Computed values

Formula, Symmetry, Case, Theory, Remark, Result
AgPbZrVO6, "R3m, No. 160", -, DD-RSH-CAM with spin-orbit coupling, -, calculated band-gap energy 3.38 eV
Cm(OH)3, "P63/m, No. 176", -, r²SCAN, -, conduction-band effective mass 0.50 m_0
Ni6Mn5Fe, "C2/m, No. 12", -, r²SCAN, doubtful: it relaxed to a cell whose proportions differ from the given one's by over 8%, mean atomic volume 12.4 Å³/atom
monolayer MoSe2 on PtTe2, -, -, r2SCAN+rVV10, -, unrelaxed work of separation W_sep 0.289 J/m^2; interfacial spacing 3.51 angstrom; contact work function 4.42 eV; shift of the vacuum level caused by the 2D overlayer 0.0325 eV
VMo2S4, C2/m, -1.2% uniaxial strain along [001], PBEsol, -, density of states N(E) averaged over approximately EF ± 0.2 eV 0.579 states/eV per atom; spin polarization around the Fermi energy -12.66 %; largest atomic spin magnetic moment 1.226 Bohr magnetons; energy relative to the unstrained structure 1.410 meV per atom; uniaxial tensile stress (negative in compression) -2.266 GPa
hexagonal Li3Sb, P63/mmc, "+3.6% biaxial strain in the (0001) plane, other dimensions held", LDA, -, energy relative to the unstrained structure 13.76 meV per atom; avg. in-plane stress (+ = tension) 3.080 GPa
LiZrPdAl, "F-43m, No. 216", -, PET-MAD-S 1.6+D3(BJ) (machine-learned potential), -, lowest optical phonon frequency at Γ (imaginary shown as negative) 176.4 1/cm
Sr3Ga2P4, "C2/c, No. 15", "vacant phosphorus site, at (0.16, 0.08, 0.58), Wyckoff 8f, defect E_form minimized over allowed chemical potentials", r2SCAN with HSE06 band edges, further charges may be stable, defect formation energy at mid-gap 1.67 eV
Ba2Ir0.267Sn0.733O4, "I4/mmm, No. 139", random substitutional alloy, r²SCAN, -, "mixing enthalpy 1.4 meV per atom; mixing enthalpy interaction parameter 0.051 eV per shared site; total spin moment per atom 0.04 μB/atom; crystal density 6.99 g cm⁻³; deviation from Vegard's law, (V − V_Vegard)/V_Vegard 0.2 %"
Pu2PoO6, "P-3m1, No. 164", -, HSE06, -, calculated band-gap energy 2.88 eV
copper tungsten selenide, "I-42m, No. 121", -, "the study of doping limits (r2SCAN+rVV10, against HSE06's band edges)", -, p-type pinning level E_pin − E_VBM 0.06 eV; n-type pinning energy below the CBM 0.26 eV
CsLi7(P2O7)2, "P-1, No. 2", -, r2SCAN shifted to the HSE06 gap, -, "E_onset (direct absorption, α = 1/μm) 8.09 eV; calculated E_onset − Eg 0.82 eV; E_onset (direct absorption, α = 10/μm) 8.96 eV; coefficient of direct absorption for 589 nm light 0.00 per μm; ideal PCE at 0.5 μm absorber thickness (direct transitions only) 0.0 %"